Simulation summary

r²SCAN predicts that rhombohedral RuPdSi₄ in No. 166 has a volume of the conventional unit cell (hexagonal axes) of 276.4 Å³, a number of atoms in the cell of 18 and a volume per atom of 15.36 Å³.
r²SCAN predicts that Cs5AuSn4 in P-1 has a volume of the conventional unit cell of 1003 Å³, a number of atoms in the cell of 20 and a volume per atom of 50.15 Å³.
GGA-PBE predicts that orthorhombic Ta₂WTiSi₄ in No. 25 has a volume of the conventional unit cell (Z = 1) of 124.0 Å³.
r²SCAN predicts that orthorhombic Ta₂BC in No. 63 has a volume of the conventional unit cell (16 atoms) of 181.0 Å³.